At the DFT (r2SCAN) level, ReFe4 [I4/mmm] shows a shear modulus G of 104 GPa and an E of 268 GPa. At the DFT (r2SCAN) level, amorphous Tb0.8Si0.2O1.6 on GaN (remark: a learned potential made the glass) shows a dielectric layer mass density of 6.935 g/cc and an ion-clamped dielectric constant of the insulator of 3.522. According to DFT (r2SCAN), CuMnTiS4 [Imma] has a density of electronic states at εF of 0.27 per eV per atom. According to r²SCAN+rVV10, CsUS3 [P6_3/mmc] has a main component Vzz of the EFG tensor at Cs of 5.68 ×10²¹ V/m², an asymmetry parameter of the electric field gradient at Cs of 0.00, a Cs quadrupolar coupling magnitude of 0.471 MHz, a highest Cs NQR frequency of 0.101 MHz, a main component Vzz of the EFG tensor at S of -0.24 ×10²¹ V/m² and an asymmetry parameter of the electric field gradient at S of 0.10.